Calculated properties

Crystal  Symmetry  Method  Unit cell volume [Å³]  Number of atoms in the cell
ZnInCd3  Cm  DFT-PBEsol  221.2  10
C3 Ta2 Zr1  #12  MACE-MPA-0 (machine-learned potential)  281.2  24